## BiZrSi2O8 [I-4m2]
DFT-r2SCAN results
Bi-site Vzz: 3.43 ×10²¹ V/m²
EFG asymmetry parameter η at the Bi site: 0.00
magnitude of the Bi quadrupole coupling constant: 35.0 MHz
highest zero-field quadrupole resonance frequency of the Bi nuclei: 5.83 MHz
Zr-site Vzz: 0.16 ×10²¹ V/m²
EFG asymmetry parameter η at the Zr site: 0.00

## Pd8Cu2Sb [C2/m]
DFT-r2SCAN results
number of 4d electrons per palladium atom in filled states: 9.4
occupied Pd 4d band center relative to the Fermi level: -2.62 eV
number of 3d electrons per copper atom in filled states: 9.8
occupied Cu 3d band center relative to the Fermi level: -2.03 eV
number of 5s electrons per antimony atom in filled states: 1.5
occupied Sb 5s band center relative to the Fermi level: -10.40 eV

## Pd4AuHgAs [P4/mmm]
DFT-r2SCAN results
cell volume per atom: 17 Å3/atom

## ordered ZnSn0.5Si0.5As2(101) surface [I-4], outermost layer Zn, subsurface As and, on the other side, outermost layer As, subsurface Zn
DFT-r2SCAN results
average surface formation energy: 0.86 J m⁻²
mean tensile surface stress averaged over in-plane directions: 1.1 N/m

## β-Ga2O3/β-In0.5Al1.5O3 heterojunction on β-In0.5Al1.5O3(001)
a dielectric-dependent hybrid + SOC results
remark: this method failed a lab check: barrier for holes
hole barrier from β-Ga2O3 into β-In0.5Al1.5O3: 0.256 eV

## La2Pt3Al4Sn [P-4m2]
DFT-r2SCAN results
average La Bader charge: 1.57 e
average Pt Bader charge: -2.91 e
average Al Bader charge: 1.64 e
average Sn Bader charge: -0.97 e

## Tl2MnTi2Se6 [C2/m]
DFT-HSE06 results
theoretical Eg (direct): 0.99 eV
theoretical energy gap including spin-orbit interaction: 0.67 eV

## BiNiIrO6 [P42nm]
r²SCAN+U results
magnitude of the Ni quadrupole coupling constant: 3.93 MHz
highest zero-field quadrupole resonance frequency of the Ni nuclei: 1.98 MHz

## Mn2GaCr3S8 [R-3m]
DFT-HSE06 results
ε∞: 7.18
index of refraction: 2.68
Δn: 0.053
optical reflectivity at photon energies below Eg: 0.208
high-frequency polarizability α∞: 41.9 Å³ per formula unit

## copper tantalum nitride (CuTaN2) [I41/amd]
DFT-r2SCAN results
formation energy from the elements: -0.6 eV atom⁻¹

## Mo3Te4Se2 [P-6m2]
r²SCAN+rVV10 shifted to the HSE06 gap results
theoretical offset of the absorption onset above the band gap: 0.75 eV
direct absorption onset at α = 10 μm⁻¹: 1.65 eV
α at 589 nm (direct transitions only): 25 per μm
theoretical maximum power conversion efficiency of a 0.5 μm thick solar cell from direct absorption: 11.4 %

## a-Zn0.56Ga0.24In0.1Sn0.1Ox
r²SCAN with HSE06's shift results
remark: a learned potential made the glass
refractive index at 633 nm: 2.039